Computed values

DFT-r2SCAN predicts that ScHfZrAl [Pmmm] has an average energy of a set of vacancies of 2.13 eV.
DFT-r2SCAN predicts that HfCuSi [I4/mmm] has an average energy of a set of vacancies of 2.47 eV.